Simulation summary

Within r2SCAN, MgAlB4 (P6/mmm) is found to have a formation energy of -0.19 eV/atom.
V₂Mo₂Cr (Cmcm) was studied in r2SCAN, where its formation energy equals -0.04 eV/atom.
Within PBEsol, WRuNi₂ (P4/mmm) is found to have a formation energy of -0.06 eV/atom.
Within r2SCAN, Hf₄InC₂ (Cmcm) is found to have a formation energy of -0.69 eV/atom.
Within r2SCAN+rVV10, Y₃Ru₂Hg (P4/mmm) is found to have a formation energy of -0.45 eV/atom.
Within r2SCAN, Fe3NiRh4 (Pmmm) is found to have a formation energy of -0.17 eV/atom.
Al2GeSb2 (I41md) was studied in r2SCAN+rVV10, where its formation energy equals -0.12 eV/atom.
Within r2SCAN+U, Co₆OF₁₁ (Amm2) is found to have a formation energy of -2.22 eV/atom.
Within revTPSS, Mg5Si (P-62m) is found to have a formation energy of 0.05 eV/atom.
Within r2SCAN, Ag₉InAl₂ (P4/mmm) is found to have a formation energy of -0.03 eV/atom.
Within r2SCAN+rVV10, Y2Co2Se5 (P-4m2) is found to have a formation energy of -1.31 eV/atom.
Within r2SCAN, LaYPd4 (Cmcm) is found to have a formation energy of -0.86 eV/atom.